DFT results

| Compound | Symmetry | System | Method | Result | experiment |
|---|---|---|---|---|---|
| silicon disulfide | P6$_{3}$/mmc, #194 | - | HSE06+D3(BJ) | computed direct gap E$_{g}$,dir 1.288 eV | - |
| Ba$_{4}$La$_{3}$F$_{17}$ | P1, #1 | Zr replacing La (Zr$_\text{La}$), 1a position (0.2, 0.89, 0.35), optimal growth conditions for forming this defect | r2SCAN with HSE06 band edges | midgap formation energy -1.48 eV | - |
| CuPuH2Cl8 | P-1 | - | r2SCAN+rVV10 | effective density of states in the valence band at room temperature 2.4e+20 cm^-3; energy offset ΔE to the next same-spin valence band 0.03 eV; absolute VBM↑–VBM↓ separation 0.25 eV | - |
| Ba$_{2}$SeICl | P3m1, #156 | - | r2SCAN+rVV10 | nearest-neighbour bond length d(Ba–Se) 3.07 angstrom; nearest-neighbour bond length d(Ba–Cl) 3.10 angstrom; nearest-neighbour bond length d(Ba–I) 3.65 angstrom | - |
| VIr$_{4}$Ga$_{3}$ | I4/mmm, #139 | - | DFT (r2SCAN) | B$_{0}$ 253 GPa | - |
| Co$_{2}$AlSi | P4/mmm, #123 | - | DFT (PBEsol) | softest optical mode frequency at q = 0 (negative if unstable) 192.0 cm-1 | - |
| RbLaSe$_{4}$ | P4/nbm, #125 | calculated at 300 K | r2SCAN+rVV10 | upper cut-off frequency enclosing 50% of the integrated spectral thermal conductivity κ(ω) for 100 nm grains 44 cm-1; upper cut-off frequency enclosing 90% of the integrated spectral thermal conductivity κ(ω) for 100 nm grains 97 cm-1 | - |
| dmitryivanovite (monocalcium aluminate) | - | - | DFT (r2SCAN) | heat of formation -3.32 eV per atom | formation enthalpy = -2323 kJ/mol (298 K) |
| Si$_{2}$CN$_{4}$(100)/tetragonal GeO$_{2}$(100) heterojunction | - | - | r2SCAN+rVV10 with HSE06 band edges | E$_{v}$(film) - E$_{v}$(substrate) 1.96 eV; E$_{c}$(film) - E$_{c}$(substrate) 3.98 eV | - |
| MgHf3C2 | P63/mmc | - | DFT (r2SCAN) | theoretical density 9.86 g/cm3; energy above the lowest-energy combination of other phases 27 meV/atom; E$_{coh}$ per atom 6.75 eV per atom; total density of states (TDOS) at E$_{F}$ 0.31 per eV per atom | - |
| ScNbNi$_{2}$Sn$_{2}$ | R3m, #160 | - | DFT (r2SCAN) | principal component of the electric field gradient at the scandium site 0.65 ×10²¹ V/m²; EFG asymmetry (Sc) 0.00; magnitude of C$_{Q}$(Sc) 3.45 MHz; Sc NQR frequency ν$_{NQR}$ (highest line) 0.740 MHz; principal component of the electric field gradient at the niobium site -2.59 ×10²¹ V/m²; EFG asymmetry (Nb) 0.00 | - |
| AlV2O4 | I41/amd | - | DFT (r2SCAN) | heat of formation -2.83 eV per atom | - |
| CuBS$_{2}$ | Pna2$_{1}$, #33 | - | hybrid DFT (HSE06) | magnetic moment per atom 0.00 μB/atom | - |
| Ti$_{4}$Mo$_{5}$ | C2/m, #12 | - | DFT (r2SCAN) | elastic modulus c$_{46}$ 17.3 GPa | - |
| Ba3HoRu2O9 | P63/mmc | - | DFT (r2SCAN) | electron DOS effective mass 14 m_0; conduction band effective density of states N$_{c}$ at room temperature 1.4e+21 cm^-3; separation between the lowest conduction band and the next one of the same spin 0.00 eV; effective mass of a hole (m*$_{h}$) 4.5 m_0; hole DOS mass m$_{dh}$ 6.0 m_0; effective density of states in the valence band at room temperature 3.7e+20 cm^-3 | - |
| double perovskite Ba$_{2}$DySbO$_{6}$ | - | - | DFT (r2SCAN) | O NQR frequency ν$_{NQR}$ (highest line) 1.20 MHz | - |